Calculations on Ba2GaTe5Y(010) [Cmc2_1] (terminated by a half-occupied layer of Te over Te, from the bulk band edges) with hybrid DFT (HSE06) yield a CBM depth below vacuum of 4.69 eV.